crystal, space group, method, elastic constant (C11) [GPa], elastic constant (C12) [GPa], elastic constant (C13) [GPa], elastic constant (C22) [GPa], elastic constant (C23) [GPa], elastic constant (C33) [GPa]
Mg₈ZnGa₂, C2/m, r2SCAN meta-GGA, 71.2, 28.7, 29.2, 90.0, 35.5, 74.5